Calculated properties

ZnSe(110) [F-43m]/Cu2ZnGeSe4(101) [I-42m] interface, lattice match 3 by r2SCAN+rVV10 with HSE06 band edges => hole barrier from ZnSe into Cu2ZnGeSe4 -0.927 eV, electron barrier from Cu2ZnGeSe4 into ZnSe 0.619 eV